1. OsCs$_{2}$P$_{2}$ in Ibam, 189Os Mössbauer spectrum: r²SCAN+rVV10 osmium isomer shift δ$_{IS}$ (rel. to Ir-189 source) -0.48 mm/s
2. C$_{13}$H$_{11}$N$_{3}$O$_{2}$Os in P$\bar{1}$, 189Os Mössbauer spectrum: r²SCAN+rVV10 osmium isomer shift δ$_{IS}$ (rel. to Ir-189 source) -0.17 mm/s